DFT results

monoclinic Y6CSe2 (space group P2_1/c); r²SCAN+rVV10; nearest-neighbour Y–C distance: 2.45 Å; nearest-neighbour Y–Se distance: 2.84 Å
cubic NaBaHgBi (space group F-43m), +1% biaxial strain in the (111) plane; LMBJ; m_e*: 0.22 mₑ
orthorhombic Y3TaO7 (space group C222_1), H_i defect, in the growth that favours it most; r²SCAN with HSE06 band edges; formation energy (E_F = E_g/2): 0.77 eV
hexagonal WMo3Se2S6 (space group P-6m2), at 300 K; r²SCAN+rVV10; cubic force at classical thermal amplitudes (% of harmonic): 12; 100 × τ_4ph⁻¹/τ_total⁻¹ for heat-carrying modes: 3; Wigner coherence term as a percentage of total κ_L: 0.00
monoclinic YbTh(PO4)2 (space group C2); DFT (r2SCAN); cell volume per atom: 13 Å³ per atom
BaSrSc2F10 (space group C2); DFT (r2SCAN) (remark: doubtful); m_e*: 6.69 mₑ
monoclinic AcCuTe2 (space group P2_1/c), (11-1) surface; r²SCAN+rVV10; surface formation energy: 0.4 J/m^2
monoclinic CuSn2Sb3 (space group Cm), -1% biaxial strain in the (001) plane; DFT (r2SCAN); calculated VBM–CBM gap: 0.0 eV
orthorhombic Ca3C3Br2 (space group Cmcm); DFT (r2SCAN); formation energy per atom: -1.1 eV per atom
trigonal BeCdHgSe3 (space group P3m1); DFT (LDA) (remark: doubtful: the gap is so narrow that the bands may be inverted); harmonic average of the effective mass of holes over crystal directions: 0.104 mₑ
CsSrYBr6 (space group P-31c); r²SCAN+rVV10; Sr quadrupolar coupling constant C_Q (absolute value): 7.42 MHz; highest Sr NQR frequency: 1.24 MHz; principal EFG component V_zz at the Y site: -1.15 ×10²¹ V/m²; electric field gradient asymmetry η at the yttrium nucleus: 0.00; principal EFG component V_zz at the Br site: 7.42 ×10²¹ V/m²; electric field gradient asymmetry η at the bromine nucleus: 0.63
tetragonal Ca3SiSe5 (space group P4_2/mcm); DFT (r2SCAN); calculated E_g (direct): 1.89 eV
In5Al3P5As3 (space group P3m1); DD-PBE0; calculated VBM–CBM gap: 1.3 eV
monoclinic RhInSn3 (space group C2/m); DFT (r2SCAN); R at λ = 450 nm: 65 %; R at λ = 550 nm: 67 %; R at λ = 633 nm: 67 %; R at λ = 650 nm: 66 %
film of R-3m PdCoO2(0001) on P6_3/mmc GaSe(0001); r²SCAN+rVV10 (remark: this method failed a lab check: work of separation); ideal work of separation (W_sep): 1.81 J/m^2
monoclinic Ba5Bi2O2 (space group C2/m); HSE06 + SOC; electrical conductivity per relaxation time σ/τ of the undoped material in its most conductive direction at 600 K: 0.00022 ×10¹⁸ per Ω m s; electrical conductivity per relaxation time σ/τ of the undoped material in its most conductive direction at 900 K: 0.014 ×10¹⁸ per Ω m s; relaxation-time-normalized conductivity at 600 K (undoped, second-highest principal value): 0.00014 ×10¹⁸ per Ω m s; relaxation-time-normalized conductivity at 900 K (undoped, second-highest principal value): 0.010 ×10¹⁸ per Ω m s; undoped σ/τ along the least conducting axis at 600 K: 5.8e-05 ×10¹⁸ per Ω m s; undoped σ/τ along the least conducting axis at 900 K: 0.0042 ×10¹⁸ per Ω m s